{"formula": "rhombohedral Ba2KO12Os3", "sg": "R-3m", "xc": "DFT (r2SCAN)", "energy above hull [meV/atom]": 19, "cohesive energy [eV/atom]": 5.25, "states at Fermi level [per eV per atom]": 0.10, "unenhanced Sommerfeld coefficient [mJ/(mol K²)]": 4.3, "density [g/cm³]": 7.01, "formation energy with spin-orbit coupling [eV/atom]": -1.732}
{"formula": "orthorhombic CuRh2Zn8", "sg": "Immm", "xc": "DFT (r2SCAN)", "energy above hull [meV/atom]": 86, "cohesive energy [eV/atom]": 2.64, "states at Fermi level [per eV per atom]": 0.31, "unenhanced Sommerfeld coefficient [mJ/(mol K²)]": 8.0, "density [g/cm³]": 8.66}
{"formula": "monoclinic Al2PdPt", "sg": "P2_1", "xc": "DFT (r2SCAN)", "energy above hull [meV/atom]": 0.0, "cohesive energy [eV/atom]": 5.27, "states at Fermi level [per eV per atom]": 0.20, "unenhanced Sommerfeld coefficient [mJ/(mol K²)]": 1.88, "density [g/cm³]": 10.22, "formation energy with spin-orbit coupling [eV/atom]": -1.018}
{"formula": "orthorhombic Al4PtSc", "sg": "Cmcm", "xc": "DFT (r2SCAN)", "energy above hull [meV/atom]": 99, "cohesive energy [eV/atom]": 4.72, "states at Fermi level [per eV per atom]": 0.29, "unenhanced Sommerfeld coefficient [mJ/(mol K²)]": 4.08, "density [g/cm³]": 5.54, "formation energy with spin-orbit coupling [eV/atom]": -0.708}
{"formula": "Sc3Ni2Au", "sg": "P4/mmm", "xc": "DFT (r2SCAN)", "energy above hull [meV/atom]": 15, "cohesive energy [eV/atom]": 4.72, "states at Fermi level [per eV per atom]": 0.69, "unenhanced Sommerfeld coefficient [mJ/(mol K²)]": 9.72, "density [g/cm³]": 7.38, "formation energy with spin-orbit coupling [eV/atom]": -0.597}
{"formula": "rhombohedral Ag2BaMg2Sn2", "sg": "R-3m", "xc": "DFT (r2SCAN)", "energy above hull [meV/atom]": 11, "cohesive energy [eV/atom]": 2.95, "states at Fermi level [per eV per atom]": 0.28, "unenhanced Sommerfeld coefficient [mJ/(mol K²)]": 4.69, "density [g/cm³]": 5.91, "formation energy with spin-orbit coupling [eV/atom]": -0.418}
{"formula": "cubic Eu4O19Os6", "sg": "I23", "xc": "DFT (r2SCAN)", "energy above hull [meV/atom]": 0.0, "cohesive energy [eV/atom]": 5.74, "states at Fermi level [per eV per atom]": 0.69, "unenhanced Sommerfeld coefficient [mJ/(mol K²)]": 47.6, "density [g/cm³]": 9.20, "formation energy with spin-orbit coupling [eV/atom]": -1.905}
{"formula": "monoclinic Ga3Rh4Zr2", "sg": "C2/m", "xc": "DFT (r2SCAN)", "energy above hull [meV/atom]": 81, "cohesive energy [eV/atom]": 5.44, "states at Fermi level [per eV per atom]": 0.31, "unenhanced Sommerfeld coefficient [mJ/(mol K²)]": 6.48, "density [g/cm³]": 9.52}